Computed values

Task: estimate the r2SCAN result for GdK₃O₈V₂ (space group P2₁/m, monoclinic).
Answer: effective DOS Nv (T = 300 K) 8e+20 per cm³, splitting between the top valence band and the next same-spin band 0.00 eV and energy spacing ΔE between the α- and β-spin valence-band tops 0.02 eV

Q: What does r²SCAN+rVV10 give for Cs₃Np₂ScSe₆ (space group C2/m, monoclinic)?
A: The effective DOS Nv (T = 300 K) is 2.2e+19 per cm³, the splitting between the top valence band and the next same-spin band is 0.01 eV and the energy spacing ΔE between the α- and β-spin valence-band tops is 1.61 eV.